{"compound": "β-silicon nitride", "system": "Cd replacing Si (Cd_Si)", "method": "r²SCAN with HSE06 band edges", "300 K emission peak width (FWHM) for capture of a CBM electron by the -1 charge state [eV]": 0.64}